With HSE06, we obtain for the Sr-Ca-Ir-Pd compound Sr₂Ca₃IrPd [P-1] (remark: doubtful: it includes the strain energy of another functional's geometry) a formation energy of -0.35 eV/atom.

With r2SCAN, we obtain for ScZr₂As₂ (scandium zirconium arsenide) [P4/mbm] an electrons per atom (filled shells, As 4p) of 3.8 and a band centre from the Fermi level (filled shells, As 4p) of -3.87 eV.

Calculations on La₂Ir₃PtP₄ (lanthanum iridium platinum phosphide) [P-4m2] with r2SCAN yield a plasma frequency of 3.10 eV, a rms Fermi velocity of 4.06 ×10⁵ m/s, a resistivity times mean free path of 22.4 ×10⁻¹⁶ Ω m², a lowest plasma frequency of 2.32 eV, a highest plasma frequency of 3.43 eV and a resistivity times mean free path along best axis of 18.2 ×10⁻¹⁶ Ω m².

With r2SCAN+U, we obtain for MnAlO₃ (manganese aluminum oxide) [P-1] a shear modulus of 113 GPa and a Young's modulus of 288 GPa.

With PET-OMAD-S (machine-learned potential), we obtain for Co₄P₄Se₃S [R3] ((11-20)-plane biaxial strain: +3%) an energy relative to the unstrained cell of 23.71 meV/atom and a mean in-plane stress, positive in tension of 8.843 GPa.

Calculations on HfNi₂Si₂ (hafnium nickel silicide) [I4/mmm] with r2SCAN yield a nearest neighbours (Ni–Si) of 2.24 Å and a nearest neighbours (Hf–Si) of 2.88 Å.

Calculations on Ba₃SrCa₂Te₆ (barium strontium calcium telluride) [C2/m] with r2SCAN + SOC yield a undoped Seebeck coefficient with scattering by density of states (900 K) of -179 μV/K.

With r2SCAN+rVV10, we obtain for AlBS₃ [Cc] a density of 2.51 g/cm³, an energy above competing phases of 89 meV/atom and a cohesive energy of 4.62 eV/atom.

With r2SCAN+rVV10 with HSE06 band edges, we obtain for a F atom occupying a Se lattice site in Ge₂TeSe [R3m] (growth conditions giving the lowest defect formation energy) a formation energy with Fermi level in mid gap of 1.33 eV.

With r2SCAN, we obtain for the Sc-Ta-Rh compound Sc₅TaRh₆ [Cmmm] a nearest neighbours (Ta–Rh) of 2.71 Å and a nearest neighbours (Sc–Rh) of 2.74 Å.

Calculations on the Zr-Co-Ir-In compound Zr₂CoIr₃In₂ [C222] with mBEEF yield a density of states within about 0.2 eV of the Fermi level of 0.282 states/eV per atom.

With PBEsol, we obtain for Mg2Zn3STe4 [R3m] a lowest optical phonon at the zone centre (negative if imaginary) of 28.77 cm⁻¹.